Simulation summary

At the Stillinger-Weber (force field) level, Cd$_{4}$Hg$_{2}$S$_{3}$Se$_{3}$ (#156) shows a cell volume V (Z = 1) of 316.1 Å³ and a volume per atom of 26.34 Å³. At the GGA-PBEsol level, Hg$_{3}$STe$_{2}$ (#44) shows a cell volume V of 374.1 Å³ and a number of atoms in the cell of 12. At the HSE06 level, CoV (#123) shows a cell volume V of 22.44 Å³ and a number of atoms in the cell of 2. According to GGA-PBEsol, rutile SnO2 (P42/mnm) has a cell volume V (6 atoms) of 72.69 Å³. According to r²SCAN, La$_{3}$TaBi$_{2}$As$_{3}$ (#193) has a cell volume V (18 atoms) of 487.8 Å³. According to vdW-DF, rock-salt strontium sulphide (#225) has a cell volume V of 231.8 Å³, a number of atoms in the cell of 8 and a volume per atom of 28.98 Å³. At the r²SCAN level, Ti$_{5}$NbC$_{6}$ (#12) shows a cell volume V (Z = 2) of 247.9 Å³. At the GGA-PBE level, platinum (Pt) shows a cell volume V (4 atoms) of 62.48 Å³. At the r2SCAN+rVV10 level, trigonal Cd₂Os(CN)₆ (P3̄1m) shows a cell volume V of 228.6 Å³ and a number of formula units Z of 1. At the r²SCAN level, GdAuSn (Pnma) shows a cell volume V of 282.5 Å³, a number of formula units Z of 4 and a volume per atom of 23.54 Å³. According to PBE+U, Cs$_{3}$Cr$_{2}$O$_{2}$F$_{7}$ (#15) has a cell volume V of 1094 Å³, a number of atoms in the cell of 56 and a volume per atom of 19.54 Å³. According to GAM, Pd2CuAl (I4/mmm) has a cell volume V (Z = 2) of 114.3 Å³. According to r²SCAN, Cs$_{2}$Na$_{3}$InO$_{4}$ (#72) has a cell volume V of 786.8 Å³ and a number of atoms in the cell of 40. At the OFR2 level, titanium digermanide (TiGe$_{2}$) (#139) shows a cell volume V of 95.46 Å³, a number of formula units Z of 2 and a volume per atom of 15.91 Å³. At the GGA-PBEsol level, KZnSb (#186) shows a cell volume V of 206.4 Å³, a number of formula units Z of 2 and a volume per atom of 34.40 Å³. At the SevenNet-l3i5 (machine-learned potential) level, PbSrCrBiSe$_{6}$ (#216) shows a cell volume V of 1145 Å³, a number of atoms in the cell of 40 and a volume per atom of 28.63 Å³. According to GGA-PBEsol, W$_{2}$Mn$_{3}$Si (#194) has a cell volume V of 148.5 Å³ and a number of atoms in the cell of 12. At the MACE-MPA-0 (machine-learned potential) level, Cu$_{2}$CdSnSeTe$_{3}$ (#8) shows a cell volume V of 475.6 Å³, a number of atoms in the cell of 16 and a volume per atom of 29.72 Å³. At the r²SCAN level, CaCd$_{3}$C$_{4}$O$_{12}$ (#2) shows a cell volume V (Z = 1) of 241.4 Å³ and a volume per atom of 12.07 Å³. At the r²SCAN level, BaY$_{2}$Zn$_{6}$ (#191) shows a cell volume V (9 atoms) of 197.1 Å³ and a volume per atom of 21.90 Å³. At the GGA-PBEsol level, Li$_{3}$AcAs$_{2}$ (#12) shows a cell volume V (Z = 2) of 238.5 Å³. According to r²SCAN, VTaO$_{4}$ (#14) has a cell volume V (Z = 2) of 132.9 Å³ and a volume per atom of 11.07 Å³. At the r²SCAN level, CsIr$_{2}$Si$_{2}$ (#139) shows a cell volume V of 242.9 Å³ and a number of atoms in the cell of 10. According to GGA-PBEsol, Zn2Sb (P4/nmm) has a cell volume V of 111.9 Å³, a number of formula units Z of 2 and a volume per atom of 18.64 Å³.